First-principles data

- Au4Ag2LiCd2 (Cm): PBEsol cell volume V 306.8 Å³, number of formula units Z 2, volume per atom 17.04 Å³
- PtNi4Pd4 (No. 139): EAM (force field) conventional cell volume 236.4 Å³, number of formula units Z 2
- Hg2ZnTe2S (Cmc21): r2SCAN+rVV10 unit cell volume (Z = 4) 692.4 Å³, volume per atom 28.85 Å³
- NbTaK2O6 (No. 123): PBE cell volume V 130.5 Å³, number of formula units Z 1
- zinc-blende GeSi: r2SCAN unit-cell volume 170.6 Å³, number of formula units Z 4
- AuK2C6 (No. 164): r2SCAN+rVV10 conventional cell volume 152.8 Å³, number of atoms in the cell 9
- As8S14 (No. 2): r2SCAN+D4 volume of the unit cell (Z = 1) 619.5 Å³
- Ni3Co (No. 139): r2SCAN volume of the conventional unit cell 84.40 Å³, number of formula units Z 2, volume per atom 10.55 Å³
- InCuNi (No. 38): PBEsol volume of the unit cell (12 atoms) 189.1 Å³
- AlZnTi2 (No. 123): r2SCAN unit cell volume 63.28 Å³, number of formula units Z 1, volume per atom 15.82 Å³
- Ni5Ti (No. 65): SOGGA unit cell volume (12 atoms) 130.4 Å³, volume per atom 10.87 Å³
- MnPrO4 (No. 141): r2SCAN cell volume (Z = 4) 349.4 Å³
- VLiNa2H6 (No. 225): PET-OMat-S (machine-learned potential) cell volume V (Z = 4) 415.6 Å³
- RuSnSe (No. 14): r2SCAN unit-cell volume (Z = 4) 244.0 Å³
- Sc4Ge2N (No. 139): PET-OMat-S (machine-learned potential) cell volume V (Z = 2) 259.6 Å³
- Ba2O(OH)2 (C2/m): r2SCAN unit cell volume 214.6 Å³, number of atoms in the cell 14, volume per atom 15.33 Å³
- BiAsO4 (Pbcn): PBEsol unit cell volume (24 atoms) 313.9 Å³
- TaSi2 (No. 63): r2SCAN unit cell volume 179.1 Å³, number of atoms in the cell 12
- Mo2Si3Ge (No. 38): PET-OMAD-S (machine-learned potential) conventional cell volume 163.8 Å³, number of formula units Z 2, volume per atom 13.65 Å³
- Pb3O4 (P42/mbc): r2SCAN+rVV10 unit cell volume 512.4 Å³, number of formula units Z 4
- Ti2NbN3 (Pmmm): PET-MAD-S 1.6 (machine-learned potential) unit-cell volume 119.5 Å³, number of atoms in the cell 12
- Cr8W (No. 139): r2SCAN volume of the unit cell (Z = 2) 212.7 Å³
- NiBeMg5O8 (No. 71): MACE-MPA-0+D3(BJ) (machine-learned potential) unit cell volume 280.8 Å³, number of atoms in the cell 30
- Hg4ZnSeTe4 (R3m): vdW-DF-cx conventional cell volume (hexagonal axes) 975.9 Å³, number of atoms in the cell 30